First-principles data

orthorhombic Fe2La2S5 (Cmc2_1) (evaluated at temperature T = 300 K) was studied in r²SCAN, where its lattice thermal conductivity (a) equals 0.93 W/(m K), its lattice thermal conductivity (b) equals 0.82 W/(m K) and its lattice thermal conductivity (c) equals 0.72 W/(m K). Within r²SCAN shifted to the HSE06 gap, tetragonal BiBaRbO4 (I4mm) is found to have a refractive index at long wavelengths of 2.04, an electronic permittivity of 4.18, a refractive index at 589 nm of 2.15, a birefringence at long wavelengths of 0.097, a birefringence at 589 nm of 0.107 and an onset of direct absorption at 1 per μm of 2.87 eV. Within r²SCAN, rhombohedral Sc4P2Se (R-3m) is found to have a resistivity times mean free path along worst axis of 62.9 ×10⁻¹⁶ Ω m². Within r²SCAN+rVV10, Rb4Ce3ScSe8 (R-3m) is found to have a mean Bader basin volume (Rb) of 28.7 Å³, a mean Bader basin volume (Ce) of 21.4 Å³, a mean Bader basin volume (Sc) of 11.6 Å³ and a mean Bader basin volume (Se) of 39.2 Å³. Ba2Al2Sb3 (C2/m) was studied in r²SCAN+rVV10, where its resistivity times mean free path along worst axis equals 258 ×10⁻¹⁶ Ω m². Within r²SCAN, monoclinic NbTa2S6 (C2/m) is found to have a formation energy of -1.19 eV/atom. Within r²SCAN, MnCoSb (Fm-3m) is found to have a mean Bader basin volume (Mn) of 12.6 Å³, a mean Bader basin volume (Co) of 12.9 Å³ and a mean Bader basin volume (Sb) of 24.2 Å³. MnPt2Ni2 (C2/m) was studied in r²SCAN+rVV10, where its volume equals 13.2 Å³/atom.